{"compound": "GaAlPSb", "space_group": "Pmm2", "method": "PW91", "volume of the conventional unit cell [Å³]": 100.6, "number of atoms in the cell": 4, "volume per atom [Å³]": 25.16}
{"compound": "ScIn2N3", "space_group": "P-3m1", "method": "DFT (r2SCAN)", "unit-cell volume (6 atoms) [Å³]": 73.20}
{"compound": "PdAgAuSn2", "space_group": "P4/nmm", "method": "DFT (r2SCAN)", "volume of the unit cell (10 atoms) [Å³]": 201.8, "volume per atom [Å³]": 20.18}
{"compound": "ZrScN", "space_group": "P-6m2", "method": "PET-OMAD-S (machine-learned potential)", "conventional cell volume (6 atoms) [Å³]": 93.02, "volume per atom [Å³]": 15.50}
{"compound": "SnPu2Rb2Se6", "space_group": "C2/m", "method": "r2SCAN+rVV10", "conventional cell volume [Å³]": 727.8, "number of atoms in the cell": 22}
{"compound": "Pt2AuZn3", "space_group": "P4/mmm", "method": "rSCAN", "unit cell volume (6 atoms) [Å³]": 88.29, "volume per atom [Å³]": 14.71}
{"compound": "LuSbS", "space_group": "I4/mmm", "method": "DFT (PBEsol)", "unit-cell volume (Z = 4) [Å³]": 266.9, "volume per atom [Å³]": 22.24}
{"compound": "Hg4Au3AgS4", "space_group": "P-1", "method": "DFT (PBEsol)", "volume of the conventional unit cell (Z = 1) [Å³]": 283.4}
{"compound": "TcReCa2O6", "space_group": "P21", "method": "DFT (r2SCAN)", "unit cell volume (Z = 2) [Å³]": 224.0}
{"compound": "Ga4P3Bi", "space_group": "I-42m", "method": "DFT (PBEsol)", "unit-cell volume (16 atoms) [Å³]": 359.4, "volume per atom [Å³]": 22.46}
{"compound": "CuNOF4", "space_group": "Cc", "method": "r2SCAN+rVV10", "unit cell volume [Å³]": 339.4, "number of atoms in the cell": 28}
{"compound": "PbMnCu2S4", "space_group": "I-42m", "method": "DFT (PBE)", "unit cell volume (16 atoms) [Å³]": 347.3, "volume per atom [Å³]": 21.71}
{"compound": "perovskite-type Rh3YB", "space_group": "Pm-3m", "method": "DFT (r2SCAN)", "unit-cell volume [Å³]": 72.80, "number of formula units Z": 1, "volume per atom [Å³]": 14.56}
{"compound": "Ca2NH (dicalcium nitride hydride)", "space_group": "P-3m1", "method": "rVV10", "cell volume V (4 atoms) [Å³]": 65.42}
{"compound": "GeO2 (germanium oxide)", "space_group": "C2/m", "method": "SevenNet-0+D3(BJ) (machine-learned potential)", "conventional cell volume [Å³]": 181.2, "number of atoms in the cell": 18}
{"compound": "TiCsF3", "space_group": "Pm-3m", "method": "DFT (r2SCAN)", "unit cell volume (5 atoms) [Å³]": 80.29}
{"compound": "Cu3Au-type InZr3", "method": "DFT (r2SCAN)", "volume of the conventional unit cell [Å³]": 89.08, "number of formula units Z": 1, "volume per atom [Å³]": 22.27}
{"compound": "In3Hg2NiY3", "space_group": "P-62m", "method": "DFT (r2SCAN)", "unit-cell volume (Z = 1) [Å³]": 205.7, "volume per atom [Å³]": 22.85}
{"compound": "Cd5Hg3S8", "space_group": "P3m1", "method": "Stillinger-Weber (force field)", "cell volume [Å³]": 399.2, "number of formula units Z": 1}
{"compound": "Ba3RbSbO6", "space_group": "R-3c", "method": "DFT (r2SCAN)", "conventional cell volume (hexagonal axes) [Å³]": 1184, "number of formula units Z": 6}
{"compound": "Li2KSb", "space_group": "Fm-3m", "method": "AM05", "unit cell volume [Å³]": 367.7, "number of atoms in the cell": 16}
{"compound": "SnPtSe4", "space_group": "C2/m", "method": "rVV10", "cell volume V [Å³]": 294.9, "number of formula units Z": 2}
{"compound": "Ca2ZrTiO6", "space_group": "P4/mmm", "method": "DFT (PBEsol)", "conventional cell volume [Å³]": 125.1, "number of formula units Z": 1}
{"compound": "Li5ReO6", "space_group": "C2/m", "method": "DFT (r2SCAN)", "unit-cell volume (24 atoms) [Å³]": 205.0}
{"compound": "ordered InAs0.25P0.75", "space_group": "Amm2", "method": "r2SCAN+rVV10", "unit cell volume (16 atoms) [Å³]": 417.9}
{"compound": "Heusler Pd2LiGe", "space_group": "Fm-3m", "method": "DFT (PBE)", "unit-cell volume (Z = 4) [Å³]": 224.8}
{"compound": "CdYCsSe3", "space_group": "Cmcm", "method": "PET-OMAD-S (machine-learned potential)", "conventional cell volume [Å³]": 732.4, "number of formula units Z": 4}
{"compound": "MnP-type RhSb", "method": "DFT (r2SCAN)", "volume of the unit cell (Z = 4) [Å³]": 149.0}
{"compound": "Sb4SeS2Te3", "space_group": "Cm", "method": "DFT (PBE)", "conventional cell volume [Å³]": 620.0, "number of formula units Z": 2}
{"compound": "AlFeMn2", "space_group": "P4/mmm", "method": "DFT (PBEsol)", "unit-cell volume [Å³]": 46.22, "number of formula units Z": 1}
{"compound": "PdRb2F6", "space_group": "Fm-3m", "method": "DFT (r2SCAN)", "volume of the conventional unit cell [Å³]": 622.5, "number of formula units Z": 4}
{"compound": "MoCo2B4", "space_group": "Immm", "method": "MACE-MPA-0 (machine-learned potential)", "unit cell volume [Å³]": 114.6, "number of formula units Z": 2}